Simulation summary

Compound & Symmetry & Functional & κ$_{C}$/(κ$_{P}$ + κ$_{C}$) at room temperature (r2SCAN+U phonon BTE) [%] & Mode-averaged phonon linewidth normalized by frequency at room temperature in r2SCAN with a Hubbard U correction [%] \\
\hline
AgNiCo$_{3}$O$_{8}$ & C2/m & Boltzmann equation in r2SCAN+U & 3.39 & 1.0 \\